Calculated properties

Mn2CoGa3 (space group P4/mmm) by r2SCAN → net magnetic moment 0.0 μB/atom